Calculated properties

[r2SCAN with HSE06 band edges] Zn5Se4S (space group R3m), V on Zn's site, site 3a at 0 0 0.2: transition level above valence band (+1/0) = 1.45 eV, transition level below conduction band (+1/0) = 1.00 eV